{"formula": "Mg2SiO4", "sg": "Pnma", "case": "temperature: 300, grain: 20", "xc": "Boltzmann equation in PET-OMat, on a structure that the potential relaxed and DFT didn't", "share of the lattice thermal conductivity that is tunnelling between modes at 300 K by the Boltzmann equation in a learned potential [%]": 6.00, "share of the heat-carrying phonons' scattering that is by four-phonon collisions at 300 K by the Boltzmann equation in a learned potential [%]": 4.0, "free path beyond which half of the heat is carried at 300 K by the Boltzmann equation in a learned potential [nm]": 21.8, "lattice thermal conductivity along a at 300 K by the Boltzmann equation in a learned potential [W/(m K)]": 10.78, "lattice thermal conductivity along b at 300 K by the Boltzmann equation in a learned potential [W/(m K)]": 5.07, "lattice thermal conductivity along c at 300 K by the Boltzmann equation in a learned potential [W/(m K)]": 9.26, "measured": "thermal conductivity 3.3 W/(m K) (forsterite, ceramic), thermal conductivity 3.46 W/(m K) (forsterite, ceramic)"}